Li₃Sb(111) [Fm3̄m] on top of MoTe₂(0001) [P6₃/mmc] by r2SCAN+rVV10 => work of separation 0.389 J/m^2, shortest distance across the interface 2.75 angstrom, interface dipole potential step ΔV -0.878 eV
YB₄(001) [P4/mbm] on top of W(100) [Im3̄m] by r2SCAN+rVV10 => work of separation 6.03 J/m^2, shortest distance across the interface 2.18 angstrom, contact potential difference 0.303 eV
Pb₂O₃(100) [P2₁/c] on top of CuAlSe₂(110) [I4̄2d] by r2SCAN+rVV10 => work of separation 0.94 J/m^2, shortest distance across the interface 1.74 angstrom, interface dipole potential step ΔV -1.11 eV
Bi₂O₂S(110) [Pnnm] on top of Sb₂Te₃(0001) [R3̄m] by r2SCAN+rVV10 => work of separation 0.28 J/m^2, shortest distance across the interface 3.30 angstrom, interface dipole potential step ΔV -0.05 eV
ZrRh₃(110) [Pm3̄m] on top of Cu₃Al(001) [Pmmn] by r2SCAN+rVV10 => work of separation 3.82 J/m^2, shortest distance across the interface 2.32 angstrom, contact potential difference -0.01 eV
Fm-3m Au(111) on P-3m1 SrMg2As2(10-11), fit 3 by r2SCAN+rVV10 (remark: this method failed a lab check: work of separation) => work of separation 1.18 J/m^2
Nb₃Ge(111) [Pm3̄n] on top of MgI₂(0001) [P3̄m1] by r2SCAN+rVV10 (remark: this method failed a lab check: work of separation) => work of separation 0.67 J/m^2
RuAl(110) on LaOBr(001) (matlockite structure) by r2SCAN+rVV10 (remark: this method failed a lab check: a work of adhesion's change between two substrates) => work of separation 0.49 J/m^2, work of adhesion (capped at twice the metal surface energy) 0.49 J/m^2, contact angle 145 degrees
HoHg(110) [Pm3̄m] on top of Co₂Al₉(001) [P2₁/c] by r2SCAN+rVV10 => work of separation 2.32 J/m^2, shortest distance across the interface 2.54 angstrom, contact potential difference -0.620 eV
Im-3m Nb(110) on P63/mmc Nb4AlC3(0001) by r2SCAN+rVV10 => work of separation 4.85 J/m^2, shortest distance across the interface 2.90 angstrom, contact potential difference 0.09 eV
P4/nmm LiOH(001) on P-4m2 InGaP2(001) [zincblende (100)] by r2SCAN+rVV10 => work of separation 0.384 J/m^2, shortest distance across the interface 1.97 angstrom, interface dipole potential step ΔV -2.64 eV
Ag(001)/wolframite-structured MgWO₄(010) interface by r2SCAN+rVV10 (remark: this method failed a lab check: a work of adhesion's change between two substrates) => work of separation 0.56 J/m^2, work of adhesion (capped at twice the metal surface energy) 0.56 J/m^2, contact angle 125 degrees
R-3c Ti2O3(0001) on P4bm Ba2TiSi2O8(100) by r2SCAN+rVV10 (remark: this method failed a lab check: work of separation) => work of separation 1.85 J/m^2
I-42d CuGaSe2(110) on P4mm BaTiO3(110) by r2SCAN+rVV10 => work of separation 1.08 J/m^2, shortest distance across the interface 1.88 angstrom, interface dipole potential step ΔV 1.54 eV
Cu(111) on Ti-ended Ti5Si3(10−11) (Mn5Si3 structure) by r2SCAN+rVV10 => work of separation 3.20 J/m^2, work of adhesion (capped at twice the metal surface energy) 3.20 J/m^2, contact angle 44 degrees, interface distance d_int 1.65 angstrom
P6222 NbSi2(0001) on P63/mmc Ru(10-11), fit 4 by r2SCAN+rVV10 => work of separation 5.60 J/m^2, shortest distance across the interface 2.35 angstrom, contact potential difference -0.757 eV
YNi₂(110) [Fd3̄m] on top of LiPd(101̄0) [P6̄m2] by r2SCAN+rVV10 => work of separation 3.46 J/m^2, shortest distance across the interface 2.41 angstrom, contact potential difference -0.44 eV
Bi(0001)/Ga-ended 211 MAX-structured Ti₂GaC(0001) interface by r2SCAN+rVV10 => work of separation 0.850 J/m^2, work of adhesion (capped at twice the metal surface energy) 0.622 J/m^2, contact angle 0 degrees, interface distance d_int 2.40 angstrom
P-6m2 MoP(0001) on Fm-3m Co2FeAl(100) by r2SCAN+rVV10 => work of separation 5.47 J/m^2, shortest distance across the interface 2.35 angstrom, contact potential difference -0.0381 eV
YSi₂(101̄1) [P6/mmm] on top of LaFeO₃(100) [Pnma] by r2SCAN+rVV10 (remark: this method failed a lab check: work of separation) => work of separation 1.57 J/m^2
Al(111) on SrF2(111) (fluorite structure) by r2SCAN+rVV10 (remark: this method failed a lab check: a work of adhesion's change between two substrates) => work of separation 0.390 J/m^2, work of adhesion (capped at twice the metal surface energy) 0.390 J/m^2, contact angle 128 degrees
Fm-3m SrS(100) on I-43d Th3P4(100) by r2SCAN+rVV10 => work of separation 0.852 J/m^2, shortest distance across the interface 2.78 angstrom, interface dipole potential step ΔV -0.528 eV
ZnSiN₂(010) [Pna2₁] on top of CaCO₃(101̄4) [R3̄c] by r2SCAN+rVV10 => work of separation 1.00 J/m^2, shortest distance across the interface 1.79 angstrom, interface dipole potential step ΔV 1.25 eV
Gd₂BiO₂(001) [I4/mmm] on top of ZrO₂(110) [Fm3̄m] by r2SCAN+rVV10 (remark: this method failed a lab check: work of separation) => work of separation 1.49 J/m^2